perovskite NaCoF3; r2SCAN+U; nearest neighbours (Co–F) 2.04 Å; nearest neighbours (Na–F) 2.25 Å
yellow mercury diiodide (#36); r2SCAN+rVV10; nearest neighbours (Hg–I) 2.66 Å
triclinic GeV2O6 (#2); r2SCAN+U; nearest neighbours (V–O) 1.82 Å; nearest neighbours (Ge–O) 1.88 Å